DFT results

Compound & Symmetry & Case & Method & Remark & Result \\
\hline
IrBi2 & P2_1/c & - & r2SCAN + spin-orbit coupling & The undoped crystal's own electrons and holes change the coefficient by 10 μV/K or more up to 10²⁰ per cm³ at 300 K, up to 10²⁰ at 600 K and up to 10²¹ at 900 K, and the second set's often at heavier doping and lower temperature too. Those values, of which some even have their sign reversed, hang on the overlap, and on giving electrons and holes the same relaxation time. HSE06 gives these bands a gap of 0.07 eV & undoped thermopower S at 300 K with relaxation time inversely proportional to the DOS -61 μV/K; undoped thermopower S at 600 K with relaxation time inversely proportional to the DOS -47 μV/K; undoped thermopower S at 900 K with relaxation time inversely proportional to the DOS -35 μV/K \\
BaPd6In12 & R-3m & - & DFT (r2SCAN) & - & avg. Bader charge (Ba) 1.30 e; avg. Bader charge (Pd) -0.82 e; avg. Bader charge (In) 0.30 e \\
SnSb2F8 & C2/m & - & r2SCAN+rVV10 & - & calculated density 4.73 g/cm^3 \\
barium magnesium tungstate (111) with a tin niobate (100) overlayer & - & - & r2SCAN+rVV10 with HSE06 band edges & - & hole barrier from SnNb2O6 into Ba2MgWO6 1.41 eV; electron barrier from Ba2MgWO6 into SnNb2O6 -0.398 eV \\
Y3Cu2Ga4 & C2/m & - & DFT (r2SCAN) & - & zz component of the Cu electric-field-gradient tensor in its principal axis system 6.06 ×10²¹ V/m²; electric field gradient asymmetry η at the copper nucleus 0.13; magnitude of C_Q(Cu) 32.2 MHz; highest NQR transition frequency for Cu 16.2 MHz \\
MgZrAg2 & P4/mmm & - & DFT (r2SCAN) & - & plasma frequency 6.02 eV; rms band velocity at the Fermi level 6.87 ×10⁵ m/s; λ × ρ_0 10.0 ×10⁻¹⁶ Ω m²; minimum unscreened plasma frequency 5.23 eV; largest principal value of ω_p 6.38 eV; best-axis ρλ 9.00 ×10⁻¹⁶ Ω m² \\
Zn4SSe2Te & R3m & - & SevenNet-l3i5 (machine-learned potential) & doubtful: this method may have relaxed the cell to another structure than the given one & formation energy from the elements -0.4 eV/atom \\
Ge4SeS3 & P-1 & 600 K & r2SCAN+rVV10 & - & cutoff frequency for 50% of the phonon heat transport 47 cm-1; cutoff frequency for 90% of the phonon heat transport 105 cm-1 \\
β-gallium sesquioxide & C2/m & substitutional Ir on the Ga site, Wyckoff position 4i (0.34, 0, 0.19) & r2SCAN with HSE06 band edges & further charges may be stable & spectral width of the emission at T = 300 K (h⁺ capture, initial q = 0) 0.59 eV \\
Rb4IrS4 & C2/m & - & optB88-vdW & not the ground state & electronic DOS in a window of about ±0.2 eV centered on the Fermi energy 0.446 states/eV per atom; DOS spin polarization near E_F -81.92 %; maximum spin magnetic moment on a single atom 1.351 μ_B \\
CsBePuSe3 & P2_1/m & - & r2SCAN+rVV10 & - & Pu spin moment magnitude (with SOC) 4.64 μ_B; total spin moment M_spin with spin–orbit coupling (SOC) 4.86 μB per formula unit \\
magnesium selenide (100) on a barium tungstate (001) substrate & - & - & r2SCAN+rVV10 & - & ideal work of separation (W_sep) 1.05 J m-2; minimum interfacial distance 2.07 angstrom; interfacial dipole energy 0.821 eV \\
Ag2HgSnTe2Se2 & C2 & hole carriers & r2SCAN + spin-orbit coupling & The undoped crystal's own electrons and holes change the coefficient by 10 μV/K or more up to 10¹⁹ per cm³ at 300 K, up to 10¹⁹ at 600 K and up to 10²⁰ at 900 K, and the second set's often at heavier doping and lower temperature too. Those values, of which some even have their sign reversed, hang on the gap, and on giving electrons and holes the same relaxation time. r2SCAN usually makes a gap too narrow. HSE06 gives these bands a gap of 0.32 eV & thermoelectric power at 600 K and a carrier density of 1e+18 cm⁻³ -71 μV/K; thermoelectric power at 600 K and a carrier density of 1e+19 cm⁻³ 68 μV/K; thermoelectric power at 600 K and a carrier density of 1e+20 cm⁻³ 205 μV/K; thermoelectric power at 600 K and a carrier density of 1e+21 cm⁻³ 96 μV/K \\
KNpPuCl6 & P-31c & - & r2SCAN+rVV10 & - & average electron effective mass 21.00 m0 \\
C14H14N8S4 & P21/c & - & r2SCAN+rVV10 & - & m_h* along b 25 m0; hole effective mass at 31° from [101] 41 m0 \\
WMo3Te2Se2S4 & P3m1 & - & r2SCAN+rVV10 & - & theoretical electronic band gap 0.0 eV \\